NbNi5 (F-43m) by DFT-r2SCAN -> volume of the unit cell 278.3 Å³, number of atoms in the cell 24, volume per atom 11.60 Å³
Zr3NbIn2C2 (P3m1) by DFT-r2SCAN -> volume of the unit cell (8 atoms) 141.6 Å³
PtVO4 (Cmmm) by r²SCAN+U -> volume of the unit cell 124.3 Å³, number of atoms in the cell 12
Y2Nb3Si4 (Pnma) by DFT-r2SCAN -> volume of the unit cell (Z = 4) 651.6 Å³
TaSiTe (P4/nmm) by DFT-r2SCAN -> volume of the unit cell 130.1 Å³, number of atoms in the cell 6, volume per atom 21.68 Å³
HgGeO3 (R-3c) by DFT-r2SCAN -> volume of the unit cell (hexagonal axes) 322.1 Å³, number of atoms in the cell 30, volume per atom 10.74 Å³
Sn3Pb2Si3 (P3m1) by r²SCAN+rVV10 -> volume of the unit cell 240.7 Å³, number of atoms in the cell 8
Sr2HfPbO6 (P4/mmm) by DFT-PBE -> volume of the unit cell (10 atoms) 149.3 Å³
Yb2Sn (P63/mmc) by DFT-r2SCAN -> volume of the unit cell (Z = 2) 168.0 Å³
Zr3Nb3N4 (R32) by SG4 -> volume of the unit cell (hexagonal axes, 30 atoms) 390.9 Å³, volume per atom 13.03 Å³
Nb2CCl2 MXene (P-3m1) by r²SCAN+rVV10 -> volume of the unit cell (5 atoms) 85.10 Å³
Cu2HgSnSe3S (Cm) by DFT-r2SCAN -> volume of the unit cell (Z = 2) 381.3 Å³